First-principles data

crystal & space group & method & bulk modulus B [GPa] \\
\hline
Tb$_2$OsB$_6$ & Pbam & r²SCAN & 216 \\